Reported measurements

YAl3 (Ni3Sn type, P63/mmc, 8 atoms per cell, single crystal, X-ray diffraction) | lab-measured | unit cell volume 156.3 Å³, or 19.54 Å³ per atom